Calculated properties

Calculations on CaTeO4 (space group I41/a) with r2SCAN meta-GGA yield a mean electron effective mass of 0.49 electron masses.

With r²SCAN+U+rVV10, we obtain for RbCdVCl6 (space group C2) a mean electron effective mass of 21.00 electron masses.

With r2SCAN meta-GGA, we obtain for the sodium gadolinium molybdenum oxide NaGdMo2O8 (space group I-4) a mean electron effective mass of 2.30 electron masses.

Calculations on the potassium chromium oxide K2CrO4 (space group Pnma) with r2SCAN meta-GGA yield a mean electron effective mass of 9.40 electron masses.

Calculations on ordered GaAs0.25P0.25Sb0.5 (space group I-4) with DFT (PBEsol) yield a mean electron effective mass of 0.03 electron masses.

With r²SCAN+rVV10, we obtain for TlPaOBr4 (space group C2/m) a mean electron effective mass of 20.00 electron masses.

With rVV10, we obtain for HfPtS3Se (space group Cm) (remark: doubtful: the gap is so narrow that the bands may be inverted) a mean electron effective mass of 0.44 electron masses.

With r²SCAN+rVV10, we obtain for the potassium neodymium actinium sulfide K4NdAc3S8 (space group R-3m) a mean electron effective mass of 0.68 electron masses.

With r2SCAN meta-GGA, we obtain for NaIrAsO6 (space group P-31c) a mean electron effective mass of 1.80 electron masses.

Calculations on ordered KNa0.5Li0.5ZnSe2 (space group C222) with r2SCAN meta-GGA yield a mean electron effective mass of 0.22 electron masses.

Calculations on NaIn2F7 (space group Cmmm) with r2SCAN meta-GGA yield a mean electron effective mass of 0.49 electron masses.

Calculations on Mn2GeS4 (space group I-42m) with DFT (PBEsol) yield a mean electron effective mass of 1.04 electron masses.

With TM, we obtain for the barium strontium gold arsenide BaSrAuAs (space group F-43m) a mean electron effective mass of 0.14 electron masses.

Calculations on the francium lutetium sulfide FrLuS2 (space group P63/mmc) with DFT (PBEsol) yield a mean electron effective mass of 0.42 electron masses.

Calculations on the rubidium lanthanum cerium sulfide Rb4La3CeS8 (space group R-3m) with r²SCAN+rVV10 yield a mean electron effective mass of 1.30 electron masses.

With r2SCAN meta-GGA, we obtain for Sr4O3F2 (space group C2/m) a mean electron effective mass of 0.53 electron masses.